First-principles data

Measurements on GaP (F-43m) find a Grüneisen parameter of 0.76 (high-temperature value, thermal expansion) and a heat capacity of 43.8 J/(mol K) (298 K). Measurements on GaP (cubic, F-43m) find a linear thermal expansion coefficient of 5.3 10⁻⁶/K. Measurements on GaP (zincblende, F-43m) find a linear thermal expansion coefficient of 5.3 10⁻⁶/K (300 K). We ran PBEsol on wurtzite GaP in P63mc and found that its lowest optical phonon at the zone centre (negative if imaginary) is 73.48 cm⁻¹, its mean linear thermal expansion coefficient at 300 K is 4.754 10⁻⁶/K, its thermal expansion coefficient across the c axis at 300 K is 4.705 10⁻⁶/K, its thermal expansion coefficient along the c axis at 300 K is 4.854 10⁻⁶/K, its mean Grüneisen parameter at 300 K is 0.670 and its heat capacity at constant pressure at 300 K is 43.78 J/(mol K).

When SiAsSe3 in R-3 is calculated with r²SCAN+rVV10, the isochoric heat capacity (50 K) is 46.0 J/(mol K), the isochoric heat capacity (100 K) is 78.0 J/(mol K), the isochoric heat capacity (200 K) is 104.5 J/(mol K), the isochoric heat capacity (298 K) is 114.0 J/(mol K), the isochoric heat capacity (600 K) is 122.0 J/(mol K) and the isochoric heat capacity (1000 K) is 123.5 J/(mol K).

We ran r²SCAN+rVV10, harmonic on Ca5ZnO6 in C2/m and found that its ratio of the lowest phonon gap's upper edge to its lower (1 if there is no gap) by r2SCAN is 1, its zero-point energy by r2SCAN is 53.9 meV per atom and its vibrational entropy at 298 K by r2SCAN is 259 J/(mol K).

We ran r2SCAN on CoNSbSr2 in P4/mmm and found that its energy above hull is 71 meV/atom, its cohesive energy is 3.90 eV/atom, its states at Fermi level is 0.62 per eV per atom, its unenhanced Sommerfeld coefficient is 7.25 mJ/(mol K²), its density is 5.31 g/cm³ and its formation energy with spin-orbit coupling is -0.769 eV/atom.

We ran r²SCAN+rVV10 on the sodium copper titanium telluride Na2Cu2TiTe4 in C2/m and found that its energy above hull is 23 meV/atom, its cohesive energy is 3.50 eV/atom, its states at Fermi level is 0.14 per eV per atom, its unenhanced Sommerfeld coefficient is 2.88 mJ/(mol K²), its density is 5.57 g/cm³ and its formation energy with spin-orbit coupling is -0.663 eV/atom.

We ran PBEsol+DMFT on HfSe2Te2V in P-3m1 and found that its electronic heat capacity coefficient γ is 38.376 mJ/(mol K²).

We ran r2SCAN on NdCdGa in P-62m and found that its energy above hull is 0.0 meV/atom, its states at Fermi level is 0.13 per eV per atom, its unenhanced Sommerfeld coefficient is 0.90 mJ/(mol K²) and its density is 7.65 g/cm³.

When the lutetium cobalt phosphide Lu6Co30P19 in P-6 is calculated with r2SCAN, the energy above hull is 6 meV/atom, the cohesive energy is 4.99 eV/atom, the states at Fermi level is 0.32 per eV per atom, the unenhanced Sommerfeld coefficient is 41.2 mJ/(mol K²) and the density is 8.79 g/cm³.

When CaFe2Si4O12 in C2 is calculated with r²SCAN+U, the vibrational entropy (50 K) is 10 J/(mol K), the vibrational entropy (100 K) is 51 J/(mol K), the vibrational entropy (200 K) is 167 J/(mol K), the vibrational entropy (298 K) is 276 J/(mol K), the vibrational entropy (600 K) is 530 J/(mol K) and the vibrational entropy (1000 K) is 752 J/(mol K).

We ran r2SCAN on the Ta-Cu-Zn-Ga compound TaCuZnGa in Pmmm and found that its energy above hull is 84 meV/atom, its cohesive energy is 4.19 eV/atom, its states at Fermi level is 0.31 per eV per atom, its unenhanced Sommerfeld coefficient is 2.92 mJ/(mol K²), its density is 10.95 g/cm³ and its formation energy with spin-orbit coupling is -0.143 eV/atom.

We ran r²SCAN+U on SrFeIrO6 in P312 and found that its vibrational entropy (50 K) is 17.1 J/(mol K), its vibrational entropy (100 K) is 54.0 J/(mol K), its vibrational entropy (200 K) is 127.8 J/(mol K), its vibrational entropy (298 K) is 189.9 J/(mol K), its vibrational entropy (600 K) is 325.8 J/(mol K) and its vibrational entropy (1000 K) is 434.7 J/(mol K).

When BiPSn4Te4 in Cm (temperature: 300) is calculated with self-consistent phonons (a learned potential corrected by r²SCAN, on DFT's structure as the potential relaxed it when warm), the vibrational free energy at 300 K by SCPH in a potential corrected to r2SCAN is -73.6 meV per atom, the vibrational entropy at 300 K by SCPH in a potential corrected to r2SCAN is 490 J/(mol K), the temperature from which it is stable by SCPH in a potential corrected to r2SCAN is 0.0 K and the anharmonicity σ, without zero-point motion, at 300 K by SCPH in a potential corrected to r2SCAN is 0.34.